DFT results

Hf2Co12P7 (space group P-6) | r2SCAN | net spin moment (with spin-orbit coupling) 7.24 μB per formula unit
rhombohedral Ni9Hf2Y (space group No. 166) | r2SCAN | net spin moment (with spin-orbit coupling) 0.64 μB per formula unit
rhombohedral Np3MgRb2O12 (space group No. 166) | r2SCAN | net spin moment (with spin-orbit coupling) 0.95 μB per formula unit
monoclinic Bi2Ba6NSe (space group No. 14) | r2SCAN+rVV10 | net spin moment (with spin-orbit coupling) 0.90 μB per formula unit
trigonal AlAcIO6 (space group No. 149) | r2SCAN | net spin moment (with spin-orbit coupling) 0.97 μB per formula unit
orthorhombic TaTi4Ba5O15 (space group No. 65) | r2SCAN+U | net spin moment (with spin-orbit coupling) 0.96 μB per formula unit
cubic USc3Ba4O12 (space group No. 229) | r2SCAN | net spin moment (with spin-orbit coupling) 0.97 μB per formula unit
triclinic C30H18CuN2O8Re2S10 (space group No. 2) | r2SCAN+rVV10 | net spin moment (with spin-orbit coupling) 0.99 μB per formula unit
K2NaThF8 (space group Pmmm) | r2SCAN | net spin moment (with spin-orbit coupling) 1.00 μB per formula unit
Y8AuAs3Te4 (space group R-3m) | r2SCAN+rVV10 | net spin moment (with spin-orbit coupling) 0.67 μB per formula unit